DFT results

monoclinic CuF$_2$ was studied in r2SCAN+U, where its volume of the unit cell equals 68.52 Å³, its number of atoms in the cell equals 6 and its volume per atom equals 11.42 Å³. rhombohedral TiMo intermetallic (R-3m) was studied in optB88-vdW, where its cell volume V (hexagonal axes) equals 97.62 Å³ and its number of formula units Z equals 3. tetragonal NaAlI$_4$ (sodium aluminum iodide) (I-4) was studied in DFT-PBEsol, where its cell volume V (Z = 2) equals 543.8 Å³. Within r2SCAN+U+rVV10, orthorhombic CuLi$_3$O$_2$F$_2$ (Cmmm) is found to have a unit cell volume (Z = 2) of 135.4 Å³. ZnCdTe2 (P-4m2) was studied in RPBE, where its cell volume V equals 136.7 Å³, its number of formula units Z equals 1 and its volume per atom equals 34.19 Å³. monoclinic PtWS$_2$Se$_2$ (Pm) was studied in rev-vdW-DF2, where its volume of the unit cell equals 118.0 Å³ and its number of atoms in the cell equals 6. Within DFT-HSE06, rhombohedral SnZnPAs (R3m) is found to have a unit-cell volume (hexagonal axes) of 290.4 Å³ and a number of atoms in the cell of 12. hexagonal LiMnB$_4$ (lithium manganese boride) (P6/mmm) was studied in DFT-PBE, where its cell volume (Z = 1) equals 50.10 Å³. trigonal ordered ZnS$_{0.5}$Se$_{0.5}$ (P3m1) was studied in PET-OMAD-S+D3(BJ) (machine-learned potential), where its unit-cell volume equals 80.57 Å³, its number of atoms in the cell equals 4 and its volume per atom equals 20.14 Å³. BaFe2C2 (I4/mmm) was studied in DFT-r2SCAN, where its conventional cell volume equals 137.9 Å³, its number of formula units Z equals 2 and its volume per atom equals 13.79 Å³. Within revPBE, tetragonal ordered CdS$_{0.5}$Se$_{0.5}$ (P4/mmm) is found to have a cell volume V of 90.78 Å³, a number of atoms in the cell of 4 and a volume per atom of 22.70 Å³. Within DFT-r2SCAN, tetragonal Zr$_2$N (zirconium nitride) (P4$_2$/mnm) is found to have a cell volume V (6 atoms) of 96.82 Å³. rhombohedral K$_3$Na$_3$La$_4$O$_9$ (potassium sodium lanthanum oxide) (R3m) was studied in DFT (LDA), where its unit cell volume (hexagonal axes) equals 924.5 Å³ and its number of formula units Z equals 3. Within DFT-PBEsol, hexagonal Sc$_3$Pd$_2$Al$_3$Si (scandium palladium aluminum silicide) (P-62m) is found to have a conventional cell volume of 155.0 Å³ and a number of formula units Z of 1. Within DFT-r2SCAN, antiperovskite SnSr$_3$O (Pm-3m) is found to have a cell volume V of 136.8 Å³ and a number of atoms in the cell of 5. orthorhombic AlSiCN (Pmn2$_1$) was studied in DFT-r2SCAN, where its unit cell volume equals 83.04 Å³ and its number of atoms in the cell equals 8. Within SevenNet-0 (machine-learned potential), WMoO6 (P4mm) is found to have a unit cell volume of 116.2 Å³, a number of atoms in the cell of 8 and a volume per atom of 14.53 Å³. Within revPBE, ZrP2S6 (Fdd2) is found to have a volume of the conventional unit cell of 2095 Å³, a number of formula units Z of 8 and a volume per atom of 29.10 Å³. Within vdW-DF2, cubic TaVW$_2$ intermetallic (Fm-3m) is found to have a unit cell volume (Z = 4) of 269.3 Å³ and a volume per atom of 16.83 Å³. tetragonal V$_2$O$_5$ (vanadium oxide) (I4$_1$) was studied in DFT-PBE, where its unit cell volume (28 atoms) equals 704.8 Å³. Within r2SCANh, hexagonal TiMn$_2$ intermetallic (P6$_3$/mmc) is found to have a unit-cell volume (12 atoms) of 186.7 Å³. hexagonal BiCl$_3$ (bismuth chloride) (P6$_3$/m) was studied in DFT-r2SCAN, where its unit cell volume (Z = 2) equals 213.8 Å³ and its volume per atom equals 26.73 Å³. GeSi9 (Imm2) was studied in PET-OMAD-S (machine-learned potential), where its conventional cell volume (20 atoms) equals 405.3 Å³ and its volume per atom equals 20.26 Å³. Within r2SCAN+U, orthorhombic KMo$_2$O$_5$ (potassium molybdenum oxide) (Cmmm) is found to have a unit-cell volume (Z = 2) of 198.2 Å³.